Simulation summary

- Sn₂In₂Ba₃ [Immm]: DFT (r2SCAN) average Bader volume of Ba 33.0 Å³, average Bader volume of In 35.6 Å³, average Bader volume of Sn 49.6 Å³
- Sr2MnZrO6 [Fm-3m]: r2SCAN+U maximum local spin magnetic moment μ_spin within a sphere 2.56 μB
- copper ditelluride (CuTe₂) [Pnnm]: r2SCAN+rVV10 average Cu Bader charge 0.28 e, average Te Bader charge -0.14 e
- Zr₃Si₃N₈ [R3], O replacing N (next to 3 Zr), substitution level 1/16: DFT (LDA) (remark: doubtful: it includes the strain energy of another functional's geometry) ΔE_sub -1.91 eV
- (1 1 0) Ni₈Ir₂Fe surface [C2/m], d_slab = 3.4 Å: hybrid DFT (HSE06) (remark: doubtful) vacuum work function 4.43 eV
- P4/mmm MnPt(101) on P63/mmc Ti3Al(10-10): r2SCAN+rVV10 work per unit area to separate the interface into two free surfaces 4.33 J m-2, minimum atom–atom distance between film and substrate 2.61 Å, work function of MnPt minus that of Ti₃Al 1.44 eV
- SrTi(AsO4)2 [C2/m], electrons: r2SCAN + spin-orbit coupling absolute Seebeck coefficient S(T = 300 K) at doping level N = 1e+18 cm⁻³ -609 uV/K, absolute Seebeck coefficient S(T = 300 K) at doping level N = 1e+19 cm⁻³ -411 uV/K, absolute Seebeck coefficient S(T = 300 K) at doping level N = 1e+20 cm⁻³ -214 uV/K, absolute Seebeck coefficient S(T = 300 K) at doping level N = 1e+21 cm⁻³ -46 uV/K
- orthorhombic ZrO₂(110) on cubic InP(110): r2SCAN+rVV10 work per unit area to separate the interface into two free surfaces 0.79 J m-2, minimum atom–atom distance between film and substrate 2.10 Å, potential step due to the interface dipole -1.50 eV
- BABF (BaAl(BO₃)F₂) [P6̄2c]: DFT (r2SCAN) (remark: signs depend on the cell's orientation) SHG coefficient d11 1.00 pm/V
- Al₃AgSc₄ [P4/mmm]: DFT (r2SCAN) spectral reflectance R(λ) at 450 nm 52 %, spectral reflectance R(λ) at 550 nm 56 %, spectral reflectance R(λ) at 633 nm 59 %, spectral reflectance R(λ) at 650 nm 59 %
- CdCo2O4 [Fd-3m]: r2SCAN+U G 62 GPa, tensile modulus 170 GPa
- C12H14O2S [P-1]: r2SCAN+rVV10 stiffness coefficient c24 1.1 GPa, stiffness coefficient c25 0.4 GPa, stiffness coefficient c26 6.3 GPa, stiffness coefficient c34 0.6 GPa, stiffness coefficient c35 2.5 GPa, stiffness coefficient c36 -1.1 GPa
- ordered Mg₀.₅Cd₀.₅O [Pmmn]: DFT (PBEsol) static relative permittivity 20.4
- (1 1 0) RhTa₅ surface [P4/mmm], d_slab = 6.9 Å: r2SCAN+D3(BJ)-ATM density of states within about 0.2 eV of the Fermi energy 1.187 states/eV per atom
- β-rhenium tetrachloride: r2SCAN+rVV10 stiffness coefficient c44 9.5 GPa, stiffness coefficient c55 14.8 GPa, stiffness coefficient c66 9.8 GPa, stiffness coefficient c15 -0.8 GPa, stiffness coefficient c25 -0.1 GPa, stiffness coefficient c35 -1.6 GPa
- C15 Mg₂La [Fd3̄m]: PBEsol+SOC density of states within about 0.2 eV of the Fermi energy 1.010 states/eV per atom
- AuLi₂Sb [F4̄3m]: DFT (r2SCAN) stiffness coefficient c11 71.3 GPa, stiffness coefficient c12 55.7 GPa, stiffness coefficient c44 52.3 GPa
- TlAuBr2 [C2/m]: r2SCAN+rVV10 6s orbital population per Tl atom (occupied states) 1.9, Tl 6s-band center vs. VBM (occupied states) -4.13 eV, 6p orbital population per Tl atom (occupied states) 0.9, 5d orbital population per Au atom (occupied states) 9.7, Au 5d-band center vs. VBM (occupied states) -2.09 eV, 4p orbital population per Br atom (occupied states) 5.3
- Ca₃Si₈P₁₄ [P2₁/c], As replacing P, Wyckoff 4e, fractional coordinates (0.41, 0.1, 0.29), defect formation energy minimized over allowed chemical potentials: r2SCAN with HSE06 band edges charge-state 0 formation energy (E_F at the VB maximum) -0.08 eV
- Ir₂ZrMg [P4/mmm]: DFT (r2SCAN) imaginary part of the interband dielectric function at 3 eV 13, imaginary part of the interband dielectric function at 5 eV 13
- CaMg14Zr [P4/mmm]: DFT (r2SCAN) L* (CIELAB colour) 89, CIELAB a* 2, b* -2, chroma C* 2
- PtZrSi [Pnma], p-type conduction: HSE06 + spin-orbit coupling absolute Seebeck coefficient S(T = 600 K) at doping level N = 1e+18 cm⁻³ -18 uV/K, absolute Seebeck coefficient S(T = 600 K) at doping level N = 1e+19 cm⁻³ -17 uV/K, absolute Seebeck coefficient S(T = 600 K) at doping level N = 1e+20 cm⁻³ -1 uV/K, absolute Seebeck coefficient S(T = 600 K) at doping level N = 1e+21 cm⁻³ 66 uV/K
- wurtzite-derived zinc silicon nitride: PBE+D3 mean atomic volume 10.3 Å³/atom
- Co₂HfSi₂ [I4/mmm], Hf 4f core level, reference: hafnium, in space group 194: DFT (r2SCAN) binding energy with respect to E_F 14.84 eV, core-level shift 0.64 eV, core-level shift excluding final-state screening 0.58 eV, core-hole screening contribution to the binding energy shift 0.07 eV
- Al₆AuGd₂Si₄ [R3̄m]: DFT (r2SCAN) L* (CIELAB colour) 75, CIELAB a* 1, b* 0.00, chroma C* 1
- Sr₄RaCl₁₀ [R3̄m]: r2SCAN+rVV10 effective mass of electrons 0.45 m₀
- Co₂La₅Te₂ [Cmcm]: r2SCAN+rVV10 ΔH_f -0.80 eV/atom
- Ibam Ti6Ge5(010) on I4/mmm Y2BiO2(001): r2SCAN+rVV10 work per unit area to separate the interface into two free surfaces 2.45 J m-2, minimum atom–atom distance between film and substrate 3.06 Å, work function of Ti₆Ge₅ minus that of Y₂BiO₂ 0.737 eV
- (0 0 1) FeBaSi₄O₁₀ surface [P2₁2₁2], Ba termination above 2 O: r2SCAN+U Ba surface-atom displacement along the outward normal, referenced to the slab center -0.71 Å
- AlGa₂AsSb₂ [P3m1]: DFT (PBEsol) lowest Γ-point phonon frequency excluding acoustic modes (imaginary reported as negative) 41.72 cm⁻¹, average κ_L at room temperature 17.26 W/mK, in-plane (⊥ c) lattice thermal conductivity at room temperature 18.32 W/mK, κ_L,c(300 K) 15.14 W/mK, isotropic average of the lattice thermal conductivity tensor at room temperature in the absence of isotopic disorder 17.52 W/mK
- SnGe₈Si₃ [P3m1]: DFT (PBEsol) ΔH_f 0.06 eV/atom
- pyrochlore In₂Mn₂O₇, transition: Curie: r2SCAN+U fit to orders Curie temperature T_C in the mean-field approximation (energy-mapping method) 191 K, magnon bandwidth from energy mapping 44 meV, spin-wave stiffness D from energy mapping 72 meV Å²